Calculated properties

## MnO (manganese(II) oxide) [P6_3/mmc]
r2SCAN+U+rVV10 results
cell volume: 130.6 Å³
number of formula units Z: 6

## V2CrC3 [P-6m2]
r2SCAN results
cell volume (6 atoms): 53.82 Å³

## Pt2GaSn [Pnma]
r2SCAN results
cell volume: 292.0 Å³
number of formula units Z: 4

## ScInO3 [R32]
r2SCAN results
cell volume (hexagonal axes, 30 atoms): 367.3 Å³

## Cu3Au-type ZrPt3
TM results
cell volume: 64.17 Å³
number of formula units Z: 1

## La3Ni2Cu3 [Cmcm]
BEEF-vdW results
cell volume: 703.4 Å³
number of atoms in the cell: 32

## Ta3CN2 [Amm2]
PET-OMat-S (machine-learned potential) results
cell volume: 282.1 Å³
number of formula units Z: 4

## LiAgC12 [P6/mmm]
MACE-MPA-0 (machine-learned potential) results
remark: doubtful: it relaxed to a cell whose proportions differ from the given one's by over 8%
cell volume: 143.8 Å³
number of atoms in the cell: 14

## In6AlBN8 [P-42m]
MACE-MPA-0 (machine-learned potential) results
cell volume (16 atoms): 215.9 Å³
volume per atom: 13.50 Å³

## ReSTe [F-43m]
PET-OMat-S (machine-learned potential) results
cell volume: 1045 Å³
number of formula units Z: 16

## ZrVMo2N4 [P2/m]
PET-OMat-S (machine-learned potential) results
cell volume: 82.38 Å³
number of formula units Z: 1

## V2W2O11 [R-3m]
r2SCAN+D3(BJ) results
cell volume (hexagonal axes, Z = 3): 621.5 Å³

## BaCmAgPo3 [Cmcm]
r2SCAN+rVV10 results
cell volume (24 atoms): 835.4 Å³

## AuTeI [P21/c]
SCAN results
cell volume (Z = 4): 409.4 Å³

## Na2Li2Ru7Ga2Al6 [I4/mmm]
r2SCAN+rVV10 results
cell volume: 583.7 Å³
number of atoms in the cell: 38

## NbSiC2 [Pm]
r2SCAN results
cell volume: 245.4 Å³
number of atoms in the cell: 20

## RbMo3Se3 [P63/m]
r2SCAN results
cell volume: 345.7 Å³
number of formula units Z: 2

## FeCo4Pt6Cu [Pmm2]
PBEsol results
cell volume: 157.2 Å³
number of atoms in the cell: 12

## La4GeAsTe2 [P2/m]
PET-MAD-S 1.6 (machine-learned potential) results
cell volume (Z = 1): 259.3 Å³
volume per atom: 32.41 Å³

## AgCdAlS3 [Cm]
HSE06 results
cell volume (12 atoms): 273.3 Å³
volume per atom: 22.77 Å³

## Fe2P (diiron phosphide) [P-62m]
PBE results
cell volume (Z = 3): 99.90 Å³
volume per atom: 11.10 Å³

## La2SbTe [Imma]
r2SCAN results
cell volume (Z = 8): 1111 Å³

## MgHgZn2Te2Se2 [C2]
r2SCAN results
cell volume: 450.6 Å³
number of formula units Z: 2

## YRhSi [Pnma]
r2SCAN results
cell volume (Z = 4): 215.8 Å³